{"compound": "C1 Cr2 Sn1", "space_group": "R3m", "method": "r2SCAN+rVV10", "unit-cell volume (hexagonal axes) [Å³]": 160.6, "number of atoms in the cell": 12}
{"compound": "Mg2Zn2CdS5", "space_group": "Cm", "method": "DFT (PBEsol)", "unit-cell volume [Å³]": 430.7, "number of formula units Z": 2}
{"compound": "CsCl-type LaIn", "space_group": "Pm-3m", "method": "r2SCAN meta-GGA", "unit-cell volume (Z = 1) [Å³]": 62.00, "volume per atom [Å³]": 31.00}
{"compound": "C1 Ge4 Si1", "space_group": "P3m1", "method": "DFT (PBEsol)", "unit-cell volume (Z = 1) [Å³]": 111.8}
{"compound": "Ag1 Nb2 Ru1", "space_group": "P4/mmm", "method": "DFT-LDA", "unit-cell volume (4 atoms) [Å³]": 63.06}
{"compound": "Cu2AuIn", "space_group": "P4/mmm", "method": "r2SCAN meta-GGA", "unit-cell volume (4 atoms) [Å³]": 61.57}
{"compound": "zirconium germanate", "space_group": "I4₁/amd", "method": "optB88-vdW", "unit-cell volume [Å³]": 292.1, "number of formula units Z": 4, "volume per atom [Å³]": 12.17}
{"compound": "BaPtO3", "space_group": "Cmcm", "method": "DFT (PBEsol)", "unit-cell volume [Å³]": 269.1, "number of formula units Z": 4}
{"compound": "Cu2 Pt1", "space_group": "C2/m", "method": "MACE-MPA-0 (machine-learned potential)", "unit-cell volume (Z = 4) [Å³]": 159.5, "volume per atom [Å³]": 13.29}
{"compound": "Bi6 Se16 Zr5", "space_group": "C2/m", "method": "rev-vdW-DF2", "unit-cell volume (54 atoms) [Å³]": 1418}
{"compound": "cadmium antimonide", "space_group": "Pbca", "method": "DFT-LDA", "unit-cell volume (16 atoms) [Å³]": 441.4}
{"compound": "Co1 Ge2 Mn2 Ni1", "space_group": "P6̄m2", "method": "MACE-MPA-0 (machine-learned potential)", "unit-cell volume (Z = 1) [Å³]": 76.73}
{"compound": "C1 Mg1 Th1", "space_group": "P4/nmm", "method": "vdW-DF3-opt2", "unit-cell volume [Å³]": 120.1, "number of formula units Z": 2}
{"compound": "Cd3Mg3Se2Te4", "space_group": "Cm", "method": "HSE06 hybrid DFT", "unit-cell volume [Å³]": 772.5, "number of atoms in the cell": 24, "volume per atom [Å³]": 32.19}
{"compound": "Al1 O3 V1", "space_group": "C2/m", "method": "SevenNet-0 (machine-learned potential)", "unit-cell volume (Z = 4) [Å³]": 200.8}
{"compound": "In4NP2As", "space_group": "C2", "method": "PET-OMat-S (machine-learned potential)", "unit-cell volume (Z = 4) [Å³]": 769.4}